r²SCAN predicts that M'-LuTaO4 [P2/c] has a net magnetic moment of 0.00 μB per formula unit.